Simulation summary

According to HSE06, a Co dopant on a Zn site (Co_Zn) in ordered ZnGe0.5Si0.5N2 [P21, No. 4] (crystallographic site 2a located at 0.08, 0, 0.37) has a (+/0) CTL above the VBM of 0.64 eV and a donor ionization energy (+/0) of 3.51 eV. According to DD-RSH-CAM, a F dopant on a Se site (F_Se) in Cu2MgSiSe3S [Cm, No. 8] (4b site (0.12, 0.23, 0.74)) has a (+/-) CTL above the VBM of 1.98 eV and a (+/-) CTL below the CBM of 0.88 eV. At the r2SCAN level, a Ti dopant on a La site (Ti_La) in a-La40O60 (⟨…⟩ over sites) (remark: the same calculation in HSE06 failed its lab check; a learned potential made the glass) shows a (+/0) CTL above the VBM of 3.08 eV and an acceptor ionization energy (0/-) of 3.27 eV. At the DD-RSH-CAM level, the Zn self-interstitial (Zn_i) in 8H-zinc(II) sulfide (remark: further charges may be stable) shows a (2+/+) CTL above the VBM of 2.74 eV, a (2+/+) CTL below the CBM of 1.36 eV, a (+/0) CTL above the VBM of 2.98 eV and a donor ionization energy (+/0) of 1.12 eV.